Calculated properties

Sr2ZnP2 (space group Ibam), P on Zn's site by r2SCAN+rVV10 with HSE06 band edges (remark: further charges may be stable) → unpaired electrons (charge +3) 0.00, unpaired electrons (charge +1) 0.00, unpaired electrons (charge 0) 1, unpaired electrons (charge -1) 0.00